Calculated properties

Al1 Fe1 Ir2 (space group P4/mmm)
functional: r2SCAN meta-GGA
cell volume (4 atoms): 54.04 Å³

Al1 Li1 P2 Se6 (space group P-31c)
functional: HSE06+D3
cell volume (Z = 2): 429.8 Å³
volume per atom: 21.49 Å³

Au4 Cr1 (space group I4/m)
functional: DFT (PBE)
cell volume V (Z = 2): 173.9 Å³

Au4 Ru1 (space group R-3m)
functional: SevenNet-0 (machine-learned potential)
cell volume V (hexagonal axes): 256.5 Å³
number of formula units Z: 3

Cu3 Mo1 O3 (space group I4/mmm)
functional: r2SCAN meta-GGA
unit cell volume (28 atoms): 360.4 Å³

Ni4ZnSb (space group C2/m)
functional: SOGGA
volume of the conventional unit cell (12 atoms): 145.7 Å³

quaternary Heusler MnFeCoGe
functional: r2SCAN meta-GGA
conventional cell volume (16 atoms): 182.4 Å³
volume per atom: 11.40 Å³

Ga1 Ge1 Na1 Se4 (space group I-4)
functional: GAM
unit cell volume (14 atoms): 416.0 Å³
volume per atom: 29.71 Å³

C24H12B2N4S4 (space group P-1)
functional: r²SCAN+rVV10
unit cell volume: 554.8 Å³
number of formula units Z: 1

Ag1 Ba4 (space group Pm-3m)
functional: SevenNet-0 (machine-learned potential)
volume of the conventional unit cell: 278.6 Å³
number of atoms in the cell: 5

As1 Cu1 Zr2 (space group P21/m)
functional: r2SCAN meta-GGA
volume of the conventional unit cell (Z = 2): 144.2 Å³

Cd3Mg2Cu2As4 (space group P-3m1)
functional: SevenNet-l3i5 (machine-learned potential)
unit cell volume: 226.0 Å³
number of formula units Z: 1

MgNi2Ga (space group P4/mmm)
functional: TM
unit cell volume (4 atoms): 49.79 Å³

tetragonal perovskite SrNbO3 (space group I4/mcm)
functional: DFT (PBEsol)
unit cell volume: 258.0 Å³
number of atoms in the cell: 20

Ba1 Ir1 O6 Sc1 (space group P312)
functional: r2SCAN meta-GGA
volume of the unit cell: 141.1 Å³
number of formula units Z: 1

B2 AuZn (space group Pm-3m)
functional: vdW-DF-cx
cell volume V: 30.26 Å³
number of atoms in the cell: 2

Rb1 Sb1 Sr1 (space group P4/nmm)
functional: r2SCAN meta-GGA
unit cell volume (Z = 2): 277.1 Å³
volume per atom: 46.19 Å³

Co1 Ge1 O3 (space group Cmmm)
functional: r²SCAN+U
cell volume V (Z = 4): 195.0 Å³
volume per atom: 9.750 Å³

Cd6SeSTe4 (space group P3)
functional: Stillinger-Weber (force field)
unit cell volume: 374.6 Å³
number of formula units Z: 1

Ge1 O6 Sr2 Ti1 (space group Fm-3m)
functional: r2SCAN meta-GGA
unit cell volume: 457.3 Å³
number of formula units Z: 4
volume per atom: 11.43 Å³

Hf1 N1 Y2 (space group Immm)
functional: PET-OMat-S (machine-learned potential)
unit cell volume (8 atoms): 174.9 Å³

Ge4 S1 Se3 (space group P-1)
functional: r²SCAN+rVV10
cell volume V (16 atoms): 368.5 Å³

Pd1 Pt1 Zr2 (space group Pmn21)
functional: r2SCAN meta-GGA
unit cell volume (8 atoms): 152.4 Å³
volume per atom: 19.05 Å³

Ba2 Br1 N1 (space group C2/m)
functional: PET-OMAD-S (machine-learned potential)
unit cell volume (Z = 2): 227.7 Å³